{"formula": "RbSbTeO₆", "sg": "P312", "xc": "r2SCAN", "Te 5s orbital occupancy per atom": 0.7, "VBM-referenced center of mass of the occupied Te 5s partial DOS [eV]": -9.05, "Te 5p orbital occupancy per atom": 1.3, "VBM-referenced center of mass of the occupied Te 5p partial DOS [eV]": -4.58, "O 2p orbital occupancy per atom": 5.0, "VBM-referenced center of mass of the occupied O 2p partial DOS [eV]": -1.73}
{"formula": "C₁₂H₂₀N₄O₁₂P₄", "sg": "P1̄", "xc": "r2SCAN+rVV10", "O 2p orbital occupancy per atom": 5.0, "VBM-referenced center of mass of the occupied O 2p partial DOS [eV]": -2.42, "N 2p orbital occupancy per atom": 3.7, "VBM-referenced center of mass of the occupied N 2p partial DOS [eV]": -5.89}
{"formula": "Au₄AgSr₂Si₃", "sg": "P4̄m2", "xc": "r2SCAN", "Ag 4d orbital occupancy per atom": 9.9, "centre of gravity of the occupied Ag 4d states with respect to the Fermi energy [eV]": -4.90, "Au 5d orbital occupancy per atom": 9.6, "centre of gravity of the occupied Au 5d states with respect to the Fermi energy [eV]": -5.27, "Si 3p orbital occupancy per atom": 3.4, "centre of gravity of the occupied Si 3p states with respect to the Fermi energy [eV]": -3.24}
{"formula": "Fe₂MgB₆", "sg": "Immm", "xc": "r2SCAN", "Fe 3d orbital occupancy per atom": 6.8, "centre of gravity of the occupied Fe 3d states with respect to the Fermi energy [eV]": -3.04, "B 2p orbital occupancy per atom": 2.7, "centre of gravity of the occupied B 2p states with respect to the Fermi energy [eV]": -5.48}
{"formula": "FeSrGe₂", "sg": "P2₁/m", "xc": "r2SCAN", "Fe 3d orbital occupancy per atom": 6.7, "centre of gravity of the occupied Fe 3d states with respect to the Fermi energy [eV]": -2.73, "Ge 4s orbital occupancy per atom": 1.6, "centre of gravity of the occupied Ge 4s states with respect to the Fermi energy [eV]": -8.64, "Ge 4p orbital occupancy per atom": 3.3, "centre of gravity of the occupied Ge 4p states with respect to the Fermi energy [eV]": -2.70}
{"formula": "Ga₄Rh₅Ti", "sg": "P4/mmm", "xc": "r2SCAN", "Ga 4p orbital occupancy per atom": 2.1, "centre of gravity of the occupied Ga 4p states with respect to the Fermi energy [eV]": -4.77}
{"formula": "Y2Ni3Ga4Al", "sg": "P-4m2", "xc": "r2SCAN", "Y 4d orbital occupancy per atom": 2.1, "centre of gravity of the occupied Y 4d states with respect to the Fermi energy [eV]": -2.39, "Ni 3d orbital occupancy per atom": 8.9, "centre of gravity of the occupied Ni 3d states with respect to the Fermi energy [eV]": -1.81, "Ga 4s orbital occupancy per atom": 1.1, "centre of gravity of the occupied Ga 4s states with respect to the Fermi energy [eV]": -6.84}
{"formula": "Pt₂La₅O₁₂", "sg": "C2/m", "xc": "r2SCAN", "La 5d orbital occupancy per atom": 1.1, "centre of gravity of the occupied La 5d states with respect to the Fermi energy [eV]": -2.49, "La 4f orbital occupancy per atom": 0.2, "centre of gravity of the occupied La 4f states with respect to the Fermi energy [eV]": -1.63, "Pt 5d orbital occupancy per atom": 7.5, "centre of gravity of the occupied Pt 5d states with respect to the Fermi energy [eV]": -4.19}
{"formula": "SnRb₄GeTe₆", "sg": "P1", "xc": "r2SCAN+rVV10", "Rb 4p orbital occupancy per atom": 6.0, "VBM-referenced center of mass of the occupied Rb 4p partial DOS [eV]": -10.75, "Sn 5s orbital occupancy per atom": 1.3, "VBM-referenced center of mass of the occupied Sn 5s partial DOS [eV]": -7.58, "Sn 5p orbital occupancy per atom": 2.3, "Ge 4s orbital occupancy per atom": 1.4}
{"formula": "ZnB₂H₈", "sg": "I4₁22", "xc": "r2SCAN", "Zn 3d orbital occupancy per atom": 10, "VBM-referenced center of mass of the occupied Zn 3d partial DOS [eV]": -5.02, "B 2p orbital occupancy per atom": 2.9, "VBM-referenced center of mass of the occupied B 2p partial DOS [eV]": -1.84, "H 1s orbital occupancy per atom": 1.0, "VBM-referenced center of mass of the occupied H 1s partial DOS [eV]": -3.19}
{"formula": "Y4Ni3Sn", "sg": "Pmm2", "xc": "r2SCAN", "Y 4d orbital occupancy per atom": 2.1, "centre of gravity of the occupied Y 4d states with respect to the Fermi energy [eV]": -1.89, "Ni 3d orbital occupancy per atom": 8.9, "centre of gravity of the occupied Ni 3d states with respect to the Fermi energy [eV]": -1.80, "Sn 5s orbital occupancy per atom": 1.3, "centre of gravity of the occupied Sn 5s states with respect to the Fermi energy [eV]": -7.82}
{"formula": "Cu3Sn(PO4)4", "sg": "Pm", "xc": "r2SCAN", "P 3p orbital occupancy per atom": 1.0, "VBM-referenced center of mass of the occupied P 3p partial DOS [eV]": -5.73, "O 2p orbital occupancy per atom": 5.0, "VBM-referenced center of mass of the occupied O 2p partial DOS [eV]": -3.59}
{"formula": "PbTl₃I₅", "sg": "P2₁2₁2₁", "xc": "r2SCAN+rVV10", "Tl 6s orbital occupancy per atom": 1.9, "VBM-referenced center of mass of the occupied Tl 6s partial DOS [eV]": -3.89, "Tl 6p orbital occupancy per atom": 1.0, "Pb 6s orbital occupancy per atom": 2.0, "VBM-referenced center of mass of the occupied Pb 6s partial DOS [eV]": -7.04, "Pb 6p orbital occupancy per atom": 1.5}
{"formula": "Al₇Cu₅La", "sg": "Imm2", "xc": "r2SCAN", "Al 3p orbital occupancy per atom": 2.4, "centre of gravity of the occupied Al 3p states with respect to the Fermi energy [eV]": -4.02}
{"formula": "SnInCu₂", "sg": "Pmm2", "xc": "r2SCAN", "Cu 3d orbital occupancy per atom": 9.7, "centre of gravity of the occupied Cu 3d states with respect to the Fermi energy [eV]": -3.66, "In 5s orbital occupancy per atom": 1.2, "centre of gravity of the occupied In 5s states with respect to the Fermi energy [eV]": -6.02, "In 5p orbital occupancy per atom": 2.3, "centre of gravity of the occupied In 5p states with respect to the Fermi energy [eV]": -3.67}
{"formula": "CsFeS2", "sg": "Immm", "xc": "r2SCAN+rVV10", "Cs 5p orbital occupancy per atom": 6.0, "VBM-referenced center of mass of the occupied Cs 5p partial DOS [eV]": -8.04, "Fe 3d orbital occupancy per atom": 6.3, "VBM-referenced center of mass of the occupied Fe 3d partial DOS [eV]": -3.56, "S 3p orbital occupancy per atom": 4.9, "VBM-referenced center of mass of the occupied S 3p partial DOS [eV]": -2.43}
{"formula": "AuCuCs₂Br₂Cl₄", "sg": "I4/mmm", "xc": "r2SCAN+rVV10", "Cs 5p orbital occupancy per atom": 6.0, "VBM-referenced center of mass of the occupied Cs 5p partial DOS [eV]": -7.25, "Cu 3d orbital occupancy per atom": 9.6, "VBM-referenced center of mass of the occupied Cu 3d partial DOS [eV]": -1.50, "Au 5d orbital occupancy per atom": 9.2, "VBM-referenced center of mass of the occupied Au 5d partial DOS [eV]": -4.18}
{"formula": "ZnPdLaGe₂", "sg": "I4̄m2", "xc": "r2SCAN", "Zn 3d orbital occupancy per atom": 9.9, "centre of gravity of the occupied Zn 3d states with respect to the Fermi energy [eV]": -7.77, "Ge 4s orbital occupancy per atom": 1.4, "centre of gravity of the occupied Ge 4s states with respect to the Fermi energy [eV]": -9.06, "Ge 4p orbital occupancy per atom": 3.1, "centre of gravity of the occupied Ge 4p states with respect to the Fermi energy [eV]": -3.21}
{"formula": "SnAu₂AgTe₄", "sg": "I4̄2m", "xc": "r2SCAN+rVV10", "Ag 4d orbital occupancy per atom": 9.8, "centre of gravity of the occupied Ag 4d states with respect to the Fermi energy [eV]": -4.25, "Au 5d orbital occupancy per atom": 9.7, "centre of gravity of the occupied Au 5d states with respect to the Fermi energy [eV]": -4.07, "Sn 5s orbital occupancy per atom": 1.5, "centre of gravity of the occupied Sn 5s states with respect to the Fermi energy [eV]": -7.95}
{"formula": "MnMoNbTa", "sg": "F4̄3m", "xc": "r2SCAN", "Mn 3d orbital occupancy per atom": 5.8, "centre of gravity of the occupied Mn 3d states with respect to the Fermi energy [eV]": -1.69}
{"formula": "LaCe2O4I", "sg": "P4/mmm", "xc": "r2SCAN+U", "La 5d orbital occupancy per atom": 1.1, "VBM-referenced center of mass of the occupied La 5d partial DOS [eV]": -4.51, "La 4f orbital occupancy per atom": 0.2, "VBM-referenced center of mass of the occupied La 4f partial DOS [eV]": -3.48, "Ce 5d orbital occupancy per atom": 1.3, "VBM-referenced center of mass of the occupied Ce 5d partial DOS [eV]": -4.51}
{"formula": "Sn₄Cu₄Ho₃", "sg": "Immm", "xc": "r2SCAN", "Ho 5d orbital occupancy per atom": 2.3, "centre of gravity of the occupied Ho 5d states with respect to the Fermi energy [eV]": -2.45, "Cu 3d orbital occupancy per atom": 9.7, "centre of gravity of the occupied Cu 3d states with respect to the Fermi energy [eV]": -3.22, "Sn 5s orbital occupancy per atom": 1.4, "centre of gravity of the occupied Sn 5s states with respect to the Fermi energy [eV]": -7.97}
{"formula": "Sn₃CoSc₃", "sg": "C2/m", "xc": "r2SCAN", "Sn 5p orbital occupancy per atom": 3.2, "centre of gravity of the occupied Sn 5p states with respect to the Fermi energy [eV]": -2.80}
{"formula": "Sn₂Ir₂Ce", "sg": "P4/nmm", "xc": "r2SCAN", "Sn 5s orbital occupancy per atom": 1.3, "centre of gravity of the occupied Sn 5s states with respect to the Fermi energy [eV]": -8.13, "Sn 5p orbital occupancy per atom": 2.6, "centre of gravity of the occupied Sn 5p states with respect to the Fermi energy [eV]": -3.54}